With r2SCAN meta-GGA, we obtain for the lanthanum chromium boride LaCr2B6 (Immm) a net spin moment of 0.00 μB/atom.
With rev-vdW-DF2, we obtain for the yttrium aluminum carbide YAlC (Cmcm) a net spin moment of 0.00 μB/atom.
Calculations on the magnesium tin nitride MgSn5N4 (P-6m2) with r2SCAN+rVV10 yield a net spin moment of 0.00 μB/atom.
With r2SCAN+rVV10, we obtain for FeGeO3 (Pmma) (using the CuGeO3 cell parameters) a net spin moment of 0.80 μB/atom.
With r2SCAN meta-GGA, we obtain for TaMnNi6 (P4/mmm) a net spin moment of 0.61 μB/atom.
Calculations on 1T-NiTe2 (P-3m1) with revPBE yield a net spin moment of 0.00 μB/atom.
With r2SCAN+U+rVV10, we obtain for the rubidium manganese chloride Rb2MnCl4 (I4/mmm) a net spin moment of 0.00 μB/atom.
Calculations on Sc2MnCo2Sn (P-3m1) with r2SCAN meta-GGA yield a net spin moment of 0.82 μB/atom.
Calculations on double perovskite TiZnGd2O6 with r2SCAN meta-GGA yield a net spin moment of 0.00 μB/atom.
Calculations on the copper manganese chromium oxide CuMnCr2O6 (P1) with r2SCAN+U yield a net spin moment of 0.80 μB/atom.
Calculations on IrN2 (P21/c) with r2SCANh yield a net spin moment of 0.00 μB/atom.
With r2SCAN meta-GGA, we obtain for Pd3Sb (I4/mmm) a net spin moment of 0.00 μB/atom.